DFT results

AgRh2Ba6 (P-31m) / r2SCAN / mean atomic volume: 44.8 Å³ per atom